DFT results

rhombohedral F6 Ni1 Ru1 in No. 148
functional: r2SCAN+U
separation of the two highest valence bands in the VBM spin channel: 0.58 eV

trigonal Cs2 O6 Pd1 Po1 in No. 164
functional: r2SCAN
calculated lowest direct energy gap with spin–orbit effects: 2.18 eV

trigonal Ni1 Sb4 Te7 in No. 164
functional: rev-vdW-DF2
heat of formation: -0.08 eV/atom

orthorhombic Br5 Ca1 Cs1 Rb2 in No. 71
functional: r2SCAN+rVV10
heat of formation: -2.11 eV/atom

tetragonal Cd3 Mg2 Se5 in No. 119
functional: G₀W₀@r2SCAN (with r2SCAN's spin-orbit coupling added)
calculated lowest direct energy gap at the G0W0 level including spin–orbit interaction: 2.58 eV
calculated energy of the minimum direct gap above Eg in G₀W₀ with SO coupling: 0.00 eV

amorphous Si51Ca49 oxynitride with 26% N
functional: r2SCAN+rVV10
remark: a learned potential made the glass; this method failed its lab check; its conductivities tend to be low
thermal conductivity at 600 K from Allen-Feldman theory: 0.991 W/(m K)

C in Fd-3m, Ge on C's site next to Mg on C's site
functional: r2SCAN
lowest energy found at a separation of 2.52 Å relative to the nearest-neighbor pair (charge state -2): -1.79 eV
lowest energy found at a separation of 2.95 Å relative to the nearest-neighbor pair (charge state -2): -1.90 eV
lowest energy found at a separation of 3.56 Å relative to the nearest-neighbor pair (charge state -2): -1.51 eV

Na2Hg(SO4)2 in C2/c
functional: r2SCAN
average Bader volume per Na atom: 8.9 Å³
average Bader volume per Hg atom: 17.5 Å³
average Bader volume per S atom: 3.5 Å³
average Bader volume per O atom: 15.5 Å³

rhombohedral Al2 As2 Ca1 O7 in No. 155
functional: HSE06
high-frequency dielectric constant ε∞: 2.93
index of refraction: 1.71
linear birefringence: 0.105
sub-gap reflectivity R: 0.069
electronic part of the polarisability (αel): 16.2 Å³ per formula unit

CuInHfS3 in Cmcm
functional: r2SCAN
calculated rate of change of the minimum vertical gap with the natural logarithm of volume: 5.53 eV
K: 39.6 GPa

orthorhombic Ag2 Si1 Sn1 Te4 in No. 42, n-type conduction
functional: r2SCAN with spin–orbit coupling
remark: The undoped crystal's own electrons and holes change the coefficient by 10 μV/K or more up to 10¹⁸ per cm³ at 600 K and up to 10¹⁹ at 900 K, and the second set's often at heavier doping and lower temperature too. Those values hang on the gap, and on giving electrons and holes the same relaxation time. r2SCAN usually makes a gap too narrow. HSE06 gives these bands a gap of 0.70 eV
absolute Seebeck coefficient S(T = 900 K) at doping level N = 1e+18 cm⁻³: -105 μV K⁻¹
absolute Seebeck coefficient S(T = 900 K) at doping level N = 1e+19 cm⁻³: -259 μV K⁻¹
absolute Seebeck coefficient S(T = 900 K) at doping level N = 1e+20 cm⁻³: -201 μV K⁻¹
absolute Seebeck coefficient S(T = 900 K) at doping level N = 1e+21 cm⁻³: -124 μV K⁻¹

tetragonal Ga2 Ge1 O5 in No. 141, (001) slab
functional: r2SCAN
remark: may be polar
surface energy per unit area: 2.52 J m⁻²

PuAl in P4/mmm
functional: OFR2
total magnetic moment per atom: 2.62 μB/atom

TiSi3O8 in Immm
functional: PBEsol
GH: 169.8 GPa
Young's modulus E in the Hill approximation: 421.7 GPa
ΔH_mix relative to TiO2 (P42/mnm) and SiO2 (P42/mnm): 67.35 meV/atom
ν_VRH: 0.241
polycrystalline longitudinal sound velocity: 10.85 km s⁻¹
S-wave velocity of the polycrystalline material: 6.334 km s⁻¹

tetragonal Al1 Co1 Fe6 in No. 123, (112) slab
functional: r2SCAN
surface energy per unit area: 2.41 J m⁻²

monoclinic Mg1 O3 Si1 in No. 14
functional: PBEsol
lowest zone-center optical phonon frequency (negative if imaginary): 75.84 cm⁻¹

BaSr2NiO4 in C2/c
functional: SOGGA
volume: 15.9 A^3/atom

orthorhombic Fe1 Mg1 O10 Ti4 in No. 38
functional: r2SCAN+U shifted to the HSE06 gap
calculated absorption edge offset above Eg: 0.05 eV
optical absorption edge at 10 μm⁻¹ (direct transitions only): 4.03 eV
optical absorption coefficient for vertical transitions at a wavelength of 589 nm: 1.3 per μm
ideal solar cell efficiency η (thickness L = 0.5 μm, direct absorption): 18.3 %

Hg3TeS2 in C2
functional: HSE06
remark: without LO-TO splitting
maximum zone-center phonon frequency (no LO-TO splitting): 359 cm⁻¹

Ga2Al4P3As3 in P-4m2
functional: PET-MAD-S 1.6+D3(BJ) (machine-learned potential)
remark: without LO-TO splitting
maximum zone-center phonon frequency (no LO-TO splitting): 468 cm⁻¹

monoclinic I4 Ta1 in No. 12
functional: derived from AMSET without the carriers' screening of phonons (r2SCAN's bands fitted to HSE06's, with spin-orbit coupling), and from the phonons' Boltzmann equation (r2SCAN+rVV10)
dimensionless figure of merit at 900 K, optimized over hole concentration, with the phonon thermal conductivity scaled from 300 K: 0.924

orthorhombic Au6 In2 Sb1 Sn1 in No. 25
functional: MGGAC
density of states within about 0.2 eV of the Fermi energy: 0.360 states/eV per atom

orthorhombic As2 Cs1 Se3 in No. 62, F_Se defect, Wyckoff position 8d at (0.12, 0.51, 0.34)
functional: HSE06
transition level ε(0/+) measured from the VBM: 1.54 eV
transition level ε(0/+) measured down from the CBM: 0.54 eV
transition level ε(-/0) measured from the VBM: 1.68 eV
transition level ε(-/0) measured down from the CBM: 0.40 eV

trigonal Nb1 Se3 Sn2 Te3 in No. 156
functional: rSCAN
remark: doubtful: it includes the strain energy of another functional's geometry
heat of formation: -0.36 eV/atom